r2SCAN gives SrLaVO4 (Cmmm) a conventional cell volume (28 atoms) of 378.1 Å³. vdW-DF2 predicts that Al4 Cu1 (#166) has a cell volume V (hexagonal axes, Z = 3) of 241.0 Å³. PBEsol predicts that cuprostibite (Cu$_2$Sb) has a unit cell volume (Z = 2) of 94.82 Å³. HSE06 gives Na2 O2 Pd1 (#166) a unit-cell volume (hexagonal axes) of 242.6 Å³, a number of formula units Z of 3 and a volume per atom of 16.17 Å³. r2SCAN+rVV10 gives Bi8 Pd1 Sr4 (#25) a unit cell volume (13 atoms) of 415.2 Å³ and a volume per atom of 31.94 Å³. SevenNet-0 (machine-learned potential) predicts that ZrNbSi4 (C2/m) has a conventional cell volume (24 atoms) of 383.0 Å³. PBE gives CuAu-I ordered InGaAs$_2$ (#115) a unit-cell volume of 107.2 Å³ and a number of formula units Z of 1. r2SCAN+rVV10 predicts that Cd1 Se3 Zn2 (#9) has a cell volume (Z = 4) of 582.0 Å³. PBEsol gives Sr2LaYO8 (Cm) a unit-cell volume (Z = 2) of 362.2 Å³. OFR2 predicts that PdIn2 (Fm-3m) has a volume of the unit cell of 256.8 Å³ and a number of formula units Z of 4. r2SCAN+SOC gives Al3 Ru4 Ti1 (#139) a unit cell volume (Z = 2) of 217.0 Å³. r2SCAN predicts that spinel CoCr$_2$O$_4$ has a conventional cell volume (Z = 8) of 575.1 Å³.